Calculated properties

We ran r2SCAN on MgV2Co3Sb3 [Cc] and found that its electron mass (at 9° from [101]) is 1.8 m_e, its electron mass (at 9° from [10−1]) is 2.4 m_e and its electron mass (along b) is 2.7 m_e.

When MoCr2SiO6 [P1] is calculated with r2SCAN+U, the electron mass (at 14° from [101]) is 2.4 m_e, the electron mass (at 20° from [1−1−1]) is 3.0 m_e and the electron mass (at 22° from the normal to the ac plane) is 25 m_e.

We ran r2SCAN+rVV10 on BiCdO2F [P21/m] and found that its electron mass (at 8° from a) is 0.66 m_e, its electron mass (along b) is 1.0 m_e and its electron mass (at 8° from the normal to the ab plane) is 1.3 m_e.

When C15H13BrO3S [P21] is calculated with r2SCAN+rVV10, the electron mass (along a) is 2.3 m_e and the electron mass (along b) is 11 m_e.